Y₃Mg₃Pt₂Ga (P-62m, No. 189)
functional: r2SCAN
NN Mg–Ga separation: 2.76 Å
NN Mg–Pt separation: 2.83 Å
NN Y–Pt separation: 3.02 Å

Rb₅AuO₂S (P4/mmm, No. 123)
functional: r2SCAN+rVV10
NN Au–O separation: 2.00 Å
NN Rb–O separation: 2.65 Å
NN Rb–S separation: 3.57 Å

Cs₂NaCeCl₆ (Fm-3m, No. 225)
functional: r2SCAN+U
NN Ce–Cl separation: 2.74 Å
NN Na–Cl separation: 2.74 Å
NN Cs–Cl separation: 3.88 Å

Sc₂HfB₆ (P6/mmm, No. 191)
functional: r2SCAN
NN B–B separation: 1.81 Å
NN Hf–B separation: 2.52 Å
NN Sc–B separation: 2.52 Å